First-principles data

With r2SCAN, we obtain for ZrTiV4Mo6 in C2/m a conventional cell volume of 365.0 Å³ and a number of atoms in the cell of 24.